compound, space group, functional, result
K2PoO3, Cm, hybrid DFT (HSE06), unit cell volume 236.5 Å³; number of formula units Z 2; volume per atom 19.71 Å³
RbCuO, No. 139, DFT (r2SCAN), unit cell volume 522.9 Å³; number of formula units Z 8
Bi₃O₄Cl, No. 13, r2SCAN+rVV10, unit cell volume 296.3 Å³; number of formula units Z 2
ZrNbC₂, No. 59, MACE-MPA-0 (machine-learned potential), unit cell volume (8 atoms) 97.92 Å³
Hf₃ZrO₈, No. 115, PET-OMAD-S (machine-learned potential), unit cell volume 131.1 Å³; number of formula units Z 1
Y₃AlC₃, No. 51, r2SCAN+rVV10, unit cell volume (Z = 2) 249.6 Å³
H₃InO₃, No. 14, PBE+D3(BJ), unit cell volume 267.7 Å³; number of formula units Z 4
chalcopyrite zinc silicon phosphide, No. 122, HSE03, unit cell volume 306.2 Å³; number of atoms in the cell 16
MgLiSn, No. 216, DFT-LDA, unit cell volume 252.2 Å³; number of atoms in the cell 12
Hf₅ZrC₂, No. 5, SevenNet-0 (machine-learned potential), unit cell volume (16 atoms) 302.5 Å³
WMo₃S₈, No. 25, PBE+D3(BJ), unit cell volume 207.7 Å³; number of atoms in the cell 12
beta-Al2TiO5, Cmcm, r2SCAN+D3(BJ), unit cell volume (32 atoms) 322.0 Å³; volume per atom 10.06 Å³
La2IrCuC, P4/mmm, HISS, unit cell volume 109.1 Å³; number of formula units Z 1
LaAlIrO₆, No. 163, DFT (r2SCAN), unit cell volume (Z = 2) 230.9 Å³; volume per atom 12.83 Å³
SrAu₂GeS₂Se₂, No. 5, r2SCAN+rVV10, unit cell volume 403.7 Å³; number of formula units Z 2
TiNb₃C₄, No. 25, hybrid DFT (HSE06), unit cell volume 95.02 Å³; number of atoms in the cell 8; volume per atom 11.88 Å³
HfMnCoRh, No. 216, mBEEF, unit cell volume (Z = 4) 234.2 Å³; volume per atom 14.64 Å³
Ta₂WMoSe₈, No. 156, PBE+D3(BJ), unit cell volume 246.5 Å³; number of formula units Z 1
iron platinum (FePt), No. 51, DFT (r2SCAN), unit cell volume (Z = 2) 56.00 Å³
alpha-quartz SiO2, P3221, DFT-LDA, unit cell volume (Z = 3) 102.7 Å³
La5Pb3C, P63/mcm, DFT (r2SCAN), unit cell volume (18 atoms) 560.9 Å³
V₃W, No. 63, PET-OMAD-S (machine-learned potential), unit cell volume 218.0 Å³; number of formula units Z 4
In₃Al₃N₅Sb, No. 156, DFT (r2SCAN), unit cell volume (12 atoms) 184.8 Å³
TiV₂NbO₈, No. 47, DFT (PBEsol), unit cell volume 124.7 Å³; number of formula units Z 1
TaNbC₂, No. 123, DFT (r2SCAN), unit cell volume (4 atoms) 44.71 Å³
Cs₃BAsP, No. 9, DFT (r2SCAN), unit cell volume (Z = 4) 925.0 Å³; volume per atom 38.54 Å³
TiGeO₄, No. 119, optB88-vdW, unit cell volume 136.1 Å³; number of atoms in the cell 12; volume per atom 11.34 Å³
thallium bismuth telluride (TlBiTe₂), No. 166, rev-vdW-DF2, "unit cell volume (hexagonal axes, Z = 3) 434.1 Å³; volume per atom 36.18 Å³"
LaRuGe, No. 129, r2SCAN+rVV10, unit cell volume (6 atoms) 131.0 Å³
KNaCr₂O₄, No. 74, DFT (r2SCAN), unit cell volume (32 atoms) 353.3 Å³
HfSi₂O₆, No. 21, SevenNet-l3i5 (machine-learned potential), unit cell volume (Z = 2) 309.9 Å³
CuAlNF, P3m1, DFT (PBEsol), unit cell volume 46.86 Å³; number of formula units Z 1